Simulation summary

crystal  symmetry  system  theory  remark  substitution energy [eV]
rhombohedral RhPd$_3$As$_8$  #148  gold dopant on a palladium site, 1 in 6  optB88-vdW  doubtful: it includes the strain energy of another functional's geometry  0.69